compound	symmetry	functional	remark	ΔE_mix vs. F-43m NbFeNiGa and F-43m NbFeNiIn [meV/atom]
Nb3Fe3Ni3InGa2	Imm2	LDA	doubtful: it includes the strain energy of another functional's geometry	5.350